{"compound": "film of Ag(110) on PbF2(111), lattice match 2", "method": "r2SCAN+rVV10", "remark": "this method failed a lab check: work of separation", "work of separation [J/m2]": 0.563}
{"compound": "film of AlF3(01-12) on CoF2(100)", "method": "r2SCAN+rVV10", "work of separation [J/m2]": 1.33, "shortest interatomic distance across the interface [Å]": 1.82, "interface dipole potential [eV]": 2.01}
{"compound": "R-3m PtTe(0001) on Fm-3m Co2FeAl(111)", "method": "r2SCAN+rVV10", "work of separation [J/m2]": 2.54, "shortest interatomic distance across the interface [Å]": 2.53, "V_CPD [eV]": 0.759}
{"compound": "film of MgBr2(0001) on NaErS2(0001)", "method": "r2SCAN+rVV10", "work of separation [J/m2]": 0.241, "shortest interatomic distance across the interface [Å]": 3.21, "interface dipole potential [eV]": 0.226}